First-principles data

rhombohedral bismuth telluride (space group R3m) by rev-vdW-DF2 => total spin moment 0.00 μB per formula unit
xenotime YPO4 (space group I41/amd) by HSE06 => total spin moment 0.00 μB per formula unit